CaFe2Si2 (space group I4/mmm) by revTPSS → net moment 2.03 μB/formula unit